Simulation summary

| Compound | Space group | Case | Method | Result |
|---|---|---|---|---|
| Mg2PtIrO8 | Cmmm | - | r²SCAN | largest sphere-integrated spin magnetic moment 0.34 μB |
| C4H6AgN3 | I-42d | - | r2SCAN+rVV10 shifted to the HSE06 gap | RI at 589 nm (polarization ⊥ c) 1.81; c-axis refractive index at 589 nm 1.76 |
| AgSc2AlO5 (silver scandium aluminum oxide) | P3m1 | - | B3LYP | onset energy of strong light absorption (abs. coeff. 10/μm) 3.088 eV; spectral reflectance at 589 nm 13.78 %; index of refraction at 589 nm 2.180; Im(ñ) at 589 nm 0.037; index of refraction at 193 nm 2.262; Im(ñ) at 193 nm 0.351 |
| GdCu3O3 (gadolinium copper oxide) | R-3c | - | r²SCAN | volume per atom 13.3 Å³ per atom |
| Sc3N2 (scandium nitride) | P-3m1 | +0.5% equibiaxial strain in (0001) | r²SCAN | lowest q = 0 optical phonon frequency ν_opt (minus sign if imaginary) 150.8 cm-1 |
| Ce5Sn3 | I4/mcm | - | r²SCAN | formation energy from the elements -0.75 eV atom⁻¹ |
| ZnInAsTe | Pmm2 | - | HSE06 | computed minimum direct energy gap 1.11 eV; ρ 5.52 g/cm^3; E_compound − E_competing phases 44 meV/atom |
| Mg-La-Y-Al compound MgLaYAl | F-43m | - | HSE06 | lowest q = 0 optical phonon frequency ν_opt (minus sign if imaginary) 141.1 cm-1 |